## Rb2YScTe4 in No. 10, Sc-site vacancy, in the growth that favours it most
r²SCAN+rVV10 with HSE06 band edges results
remark: further charges may be stable
formation energy with Fermi level in mid gap: 1.83 eV

## MgB9N in No. 166, Mg-site vacancy
r²SCAN with HSE06 band edges results
remark: further charges may be stable
emission width at 300 K (electron capture at charge -1): 0.32 eV